DFT results

Compound & Space group & Functional & Result \\
\hline
Ca1 Ir4 Si2 & P4$_{2}$/mnm & r²SCAN & unscreened plasma frequency 3.22 eV; RMS Fermi velocity 3.58 ×10⁵ m/s; λ × ρ$_{0}$ 19.0 ×10⁻¹⁶ Ω m²; lowest plasma frequency ω$_{p}$ 2.75 eV; largest intraband plasma frequency 3.99 eV; resistivity scaling figure of merit ρλ for the best axis 12.6 ×10⁻¹⁶ Ω m² \\
Nb1 Pb1 S2 & P6$_{3}$/mmc & r²SCAN & unscreened plasma frequency 4.29 eV; RMS Fermi velocity 7.54 ×10⁵ m/s; λ × ρ$_{0}$ 24.5 ×10⁻¹⁶ Ω m²; lowest plasma frequency ω$_{p}$ 2.65 eV; largest intraband plasma frequency 4.91 eV; resistivity scaling figure of merit ρλ for the best axis 19.3 ×10⁻¹⁶ Ω m² \\
Al2 La2 Y1 & P4/mbm & r²SCAN & unscreened plasma frequency 2.54 eV; RMS Fermi velocity 2.66 ×10⁵ m/s; λ × ρ$_{0}$ 21.7 ×10⁻¹⁶ Ω m²; lowest plasma frequency ω$_{p}$ 2.48 eV; largest intraband plasma frequency 2.67 eV; resistivity scaling figure of merit ρλ for the best axis 20.4 ×10⁻¹⁶ Ω m² \\
ZrSi$_{2}$ (zirconium disilicide) & Cmmm & r²SCAN & unscreened plasma frequency 3.70 eV; RMS Fermi velocity 5.63 ×10⁵ m/s; λ × ρ$_{0}$ 22.1 ×10⁻¹⁶ Ω m²; lowest plasma frequency ω$_{p}$ 2.77 eV; largest intraband plasma frequency 4.27 eV; resistivity scaling figure of merit ρλ for the best axis 17.6 ×10⁻¹⁶ Ω m² \\
Cr1 Hf3 Ni12 & P4/mmm & r²SCAN & unscreened plasma frequency 2.44 eV; RMS Fermi velocity 2.16 ×10⁵ m/s; λ × ρ$_{0}$ 32.1 ×10⁻¹⁶ Ω m²; lowest plasma frequency ω$_{p}$ 2.04 eV; largest intraband plasma frequency 2.62 eV; resistivity scaling figure of merit ρλ for the best axis 24.8 ×10⁻¹⁶ Ω m² \\
LaMg2Ga4 & Immm & r²SCAN & unscreened plasma frequency 4.07 eV; RMS Fermi velocity 5.82 ×10⁵ m/s; λ × ρ$_{0}$ 18.9 ×10⁻¹⁶ Ω m²; lowest plasma frequency ω$_{p}$ 2.43 eV; largest intraband plasma frequency 4.90 eV; resistivity scaling figure of merit ρλ for the best axis 13.4 ×10⁻¹⁶ Ω m² \\
Cu1 Ni2 Rh9 & P4/mmm & r²SCAN & unscreened plasma frequency 6.10 eV; RMS Fermi velocity 4.52 ×10⁵ m/s; λ × ρ$_{0}$ 6.77 ×10⁻¹⁶ Ω m²; lowest plasma frequency ω$_{p}$ 5.68 eV; largest intraband plasma frequency 6.30 eV; resistivity scaling figure of merit ρλ for the best axis 6.18 ×10⁻¹⁶ Ω m² \\
Ca6 Ga1 In1 & I4/mmm & r²SCAN & unscreened plasma frequency 4.13 eV; RMS Fermi velocity 5.61 ×10⁵ m/s; λ × ρ$_{0}$ 17.5 ×10⁻¹⁶ Ω m²; lowest plasma frequency ω$_{p}$ 3.92 eV; largest intraband plasma frequency 4.51 eV; resistivity scaling figure of merit ρλ for the best axis 14.1 ×10⁻¹⁶ Ω m² \\
La1 Mg10 Zn2 & Fmmm & r²SCAN & unscreened plasma frequency 4.18 eV; RMS Fermi velocity 6.82 ×10⁵ m/s; λ × ρ$_{0}$ 20.8 ×10⁻¹⁶ Ω m²; lowest plasma frequency ω$_{p}$ 3.39 eV; largest intraband plasma frequency 5.30 eV; resistivity scaling figure of merit ρλ for the best axis 14.0 ×10⁻¹⁶ Ω m² \\
Nb1 P1 V1 & Pnma & r²SCAN & unscreened plasma frequency 4.12 eV; RMS Fermi velocity 3.92 ×10⁵ m/s; λ × ρ$_{0}$ 12.0 ×10⁻¹⁶ Ω m²; lowest plasma frequency ω$_{p}$ 3.72 eV; largest intraband plasma frequency 4.62 eV; resistivity scaling figure of merit ρλ for the best axis 9.57 ×10⁻¹⁶ Ω m² \\
Co2 Sn7 Y3 & Cmmm & r²SCAN & unscreened plasma frequency 3.37 eV; RMS Fermi velocity 4.32 ×10⁵ m/s; λ × ρ$_{0}$ 19.8 ×10⁻¹⁶ Ω m²; lowest plasma frequency ω$_{p}$ 2.08 eV; largest intraband plasma frequency 3.99 eV; resistivity scaling figure of merit ρλ for the best axis 14.3 ×10⁻¹⁶ Ω m² \\
Au3 Ca7 & P6$_{3}$mc & r²SCAN & unscreened plasma frequency 2.60 eV; RMS Fermi velocity 3.57 ×10⁵ m/s; λ × ρ$_{0}$ 27.6 ×10⁻¹⁶ Ω m²; lowest plasma frequency ω$_{p}$ 2.51 eV; largest intraband plasma frequency 2.77 eV; resistivity scaling figure of merit ρλ for the best axis 24.4 ×10⁻¹⁶ Ω m² \\
VSbO2 & C2/m & r2SCAN+U & unscreened plasma frequency 6.30 eV; RMS Fermi velocity 8.53 ×10⁵ m/s; λ × ρ$_{0}$ 14.1 ×10⁻¹⁶ Ω m²; lowest plasma frequency ω$_{p}$ 1.33 eV; largest intraband plasma frequency 7.69 eV; resistivity scaling figure of merit ρλ for the best axis 9.68 ×10⁻¹⁶ Ω m² \\
Co1 Ge4 Pt3 Y2 & P$\bar{4}$m2 & r²SCAN & unscreened plasma frequency 3.24 eV; RMS Fermi velocity 4.06 ×10⁵ m/s; λ × ρ$_{0}$ 20.6 ×10⁻¹⁶ Ω m²; lowest plasma frequency ω$_{p}$ 3.13 eV; largest intraband plasma frequency 3.30 eV; resistivity scaling figure of merit ρλ for the best axis 19.9 ×10⁻¹⁶ Ω m² \\
F6 In1 Mg1 & Fm$\bar{3}$m & r²SCAN & unscreened plasma frequency 1.34 eV; RMS Fermi velocity 1.19 ×10⁵ m/s; λ × ρ$_{0}$ 33.6 ×10⁻¹⁶ Ω m²; spin polarization of the current -100 % \\
SrAl5 & P6/mmm & r²SCAN & unscreened plasma frequency 6.37 eV; RMS Fermi velocity 8.98 ×10⁵ m/s; λ × ρ$_{0}$ 11.7 ×10⁻¹⁶ Ω m²; lowest plasma frequency ω$_{p}$ 5.68 eV; largest intraband plasma frequency 7.57 eV; resistivity scaling figure of merit ρλ for the best axis 8.86 ×10⁻¹⁶ Ω m² \\
Ge3 Pd1 Sr2 & Fmmm & r²SCAN & unscreened plasma frequency 3.03 eV; RMS Fermi velocity 4.94 ×10⁵ m/s; λ × ρ$_{0}$ 28.0 ×10⁻¹⁶ Ω m²; lowest plasma frequency ω$_{p}$ 1.84 eV; largest intraband plasma frequency 3.67 eV; resistivity scaling figure of merit ρλ for the best axis 19.7 ×10⁻¹⁶ Ω m² \\
Ge1 Ir2 Y2 & C2/c & r²SCAN & unscreened plasma frequency 2.74 eV; RMS Fermi velocity 2.91 ×10⁵ m/s; λ × ρ$_{0}$ 21.1 ×10⁻¹⁶ Ω m²; lowest plasma frequency ω$_{p}$ 2.30 eV; largest intraband plasma frequency 3.29 eV; resistivity scaling figure of merit ρλ for the best axis 15.9 ×10⁻¹⁶ Ω m² \\
Rh2IrPt2 & Immm & r²SCAN & unscreened plasma frequency 7.27 eV; RMS Fermi velocity 4.74 ×10⁵ m/s; λ × ρ$_{0}$ 4.83 ×10⁻¹⁶ Ω m²; lowest plasma frequency ω$_{p}$ 6.62 eV; largest intraband plasma frequency 7.71 eV; resistivity scaling figure of merit ρλ for the best axis 4.36 ×10⁻¹⁶ Ω m² \\
Sc3 Te1 & P4/mmm & r²SCAN & unscreened plasma frequency 2.91 eV; RMS Fermi velocity 2.92 ×10⁵ m/s; λ × ρ$_{0}$ 19.5 ×10⁻¹⁶ Ω m²; lowest plasma frequency ω$_{p}$ 2.52 eV; largest intraband plasma frequency 3.55 eV; resistivity scaling figure of merit ρλ for the best axis 14.2 ×10⁻¹⁶ Ω m² \\
B6 Nb3 Ta2 & Cmmm & r²SCAN & unscreened plasma frequency 5.00 eV; RMS Fermi velocity 6.36 ×10⁵ m/s; λ × ρ$_{0}$ 13.2 ×10⁻¹⁶ Ω m²; lowest plasma frequency ω$_{p}$ 4.69 eV; largest intraband plasma frequency 5.29 eV; resistivity scaling figure of merit ρλ for the best axis 11.6 ×10⁻¹⁶ Ω m² \\
Ca6Zn5Al & Cmmm & r²SCAN & unscreened plasma frequency 4.72 eV; RMS Fermi velocity 5.95 ×10⁵ m/s; λ × ρ$_{0}$ 14.3 ×10⁻¹⁶ Ω m²; lowest plasma frequency ω$_{p}$ 4.44 eV; largest intraband plasma frequency 5.15 eV; resistivity scaling figure of merit ρλ for the best axis 12.3 ×10⁻¹⁶ Ω m² \\
Cs3 Np1 Se9 U2 & P$\bar{3}$m1 & r2SCAN+rVV10 & unscreened plasma frequency 1.19 eV; RMS Fermi velocity 2.31 ×10⁵ m/s; λ × ρ$_{0}$ 85.6 ×10⁻¹⁶ Ω m²; lowest plasma frequency ω$_{p}$ 1.00 eV; largest intraband plasma frequency 1.28 eV; resistivity scaling figure of merit ρλ for the best axis 75.5 ×10⁻¹⁶ Ω m² \\
In2 Mg1 Sr3 & Cmmm & r²SCAN & unscreened plasma frequency 4.68 eV; RMS Fermi velocity 6.71 ×10⁵ m/s; λ × ρ$_{0}$ 15.6 ×10⁻¹⁶ Ω m²; lowest plasma frequency ω$_{p}$ 4.48 eV; largest intraband plasma frequency 4.86 eV; resistivity scaling figure of merit ρλ for the best axis 14.8 ×10⁻¹⁶ Ω m² \\